Simulation summary

formula	symmetry	case	functional	remark	N₂ dissociation TS energy (r2SCAN) [eV]
TaMoB2	P21/m	(210) surface	r2SCAN	on (210), next to Ta, at a higher saddle than the lowest, with the bond at 1.24 Å	0.43